Calculated properties

| Crystal | Symmetry | Case | Method | Remark | γ_surf [J/m2] |
|---|---|---|---|---|---|
| AlTi3V2N3 | P4/mmm | (111) surface | DFT (r2SCAN) | - | 1.9 |
| Cu2HgSe4Ti (1 1 2) | #111 | - | DFT (r2SCAN) | may be polar | 0.5 |
| CrO7Ta2 (1 0 1) | #119 | - | DFT (r2SCAN) | - | 1.1 |
| Cd2Te3Zn (3 3 -1) | #9 | - | r2SCAN+rVV10 | - | 0.4 |
| Mg3Rh2Y3Zn (10-10) | #189 | 19.2 Å thick film | hybrid DFT (HSE06) | doubtful: it includes the strain energy of another functional's geometry | 1.1 |
| Pd2SiY (10-10) | #194 | 14.7 Å thick film | DFT (r2SCAN) | - | 1.7 |
| InMgSc3 (0 0 1) | #63 | - | DFT (r2SCAN) | - | 1.2 |
| Lu5SbTe5 (2 0 -1) | #12 | - | DFT (r2SCAN) | - | 0.5 |
| Co6W7 (10-11) | #166 | 8.1 Å thick film | hybrid DFT (HSE06) | doubtful: it includes the strain energy of another functional's geometry | 3.7 |
| Ba2PbTiO6 | Amm2 | (010) surface | DFT (r2SCAN) | may be polar | 1.2 |
| AsNd5S5 (1 0 1) | #12 | - | DFT (r2SCAN) | - | 0.6 |
| CsSrAsSe4 | P212121 | (100) surface | r2SCAN+rVV10 | - | 0.2 |
| Cu4Y3Zn2 (1 1 0) | #12 | 11.6 Å thick film | DFT (LDA) | doubtful: it includes the strain energy of another functional's geometry | 1.5 |
| Ag3Te4Zr (3 1 1) | #215 | - | DFT (r2SCAN) | - | 0.4 |
| HfSiZr2 (1 1 0) | #86 | - | DFT (r2SCAN) | - | 1.9 |
| BBe4 (1 0 0) | #129 | 6.7 Å thick film | PET-OMAD-S (machine-learned potential) | - | 2.0 |
| MgCdAs4 | F222 | (100) surface | DFT (r2SCAN) | - | 0.7 |
| Na2WO4 | Fd-3m | (100) surface | DFT (r2SCAN) | may be polar | 1.4 |
| Hf3TaC2N2 | R-3m | (01-18) surface | DFT (r2SCAN) | - | 1.8 |
| BaHfLa3O12ScY2 (0 0 1) | #4 | - | DFT (r2SCAN) | - | 1.1 |
| Pd2AuTe6 | P-31m | (2-1-11) surface | optB86b-vdW | - | 0.5 |
| CS3Tl2 (2 0 -1) | #15 | - | r2SCAN+rVV10 | - | 0.3 |
| Ba2SiS4 | Pnma | (010) surface, ending in half a plane of S over Ba2SiS2 | r2SCAN+rVV10 | - | 0.5 |
| BHf3N3Zr (1 1 0) | #221 | terminated by half a layer of Hf2N2 over HfZrBN | DFT (r2SCAN) | - | 2.5 |
| Ba2AuP | Fm-3m | (321) surface | r2SCAN+rVV10 | - | 0.7 |
| B2 ClCs (3 2 1) | - | - | DFT (r2SCAN) | - | 0.2 |
| CdS2Zn (0 1 0) | #26 | terminated by S over Zn | DFT (r2SCAN) | - | 0.5 |
| KNaNbO5Sm (0 0 1) | #129 | - | DFT (r2SCAN) | - | 0.6 |
| half-Heusler NiSnZr (2 1 0) | - | spin-paired calculation | r2SCAN+rVV10 | - | 2.4 |
| Ti2C | R-3m | (10-14) surface | DFT (r2SCAN) | - | 2.0 |
| CaFeO3 | Pnma | (100) surface, 7.9 Å film | r2SCAN+rVV10 | - | 1.2 |
| O15Rh2Te6 (11-20) | #148 | - | r2SCAN+rVV10 | perhaps lowered by a distortion | 0.9 |